When Sr7Bi3O2 (space group I4/mmm) is calculated with PBEsol with spin–orbit coupling, the phonon energy at which the cumulative resistivity at 77 K reaches 50% of its total is 8.3 meV.